{"formula": "MoSeS", "sg": "P3m1", "xc": "r2SCAN+D4", "theoretical band gap of the free-standing monolayer [eV]": 1.62}
{"formula": "MgNH", "sg": "P4/nmm", "xc": "rev-vdW-DF2", "theoretical band gap of the free-standing monolayer [eV]": 2.40}